Crystal & Space group & Functional & Result \\
\hline
orthorhombic Co$_{2}$O$_{3}$F & Cmce & r2SCAN+U shifted to the HSE06 gap & refractive index extrapolated to infinite wavelength 3.25; high-frequency relative permittivity 10.5; real part of the complex refractive index at 589 nm 3.97; birefringence Δn at long wavelengths 1.163; optical anisotropy Δn (589 nm) 0.125; direct absorption edge (α = 1 μm⁻¹) 1.53 eV \\
YPd8Cu4 & I4/mmm & r²SCAN & reflectance trough wavelength 400 nm; reflectivity at the bottom of the spectral dip 54 % \\
cubic SrCaNi$_{4}$ & F$\bar{4}$3m & r²SCAN & heat of formation 0.00 eV per atom \\
monoclinic tin sesquioxide (Sn$_{2}$O$_{3}$) & C2/m & r2SCAN+rVV10 & mean nearest-neighbour (NN) distance of oxygen for a coordination number of 3 2.093 angstrom \\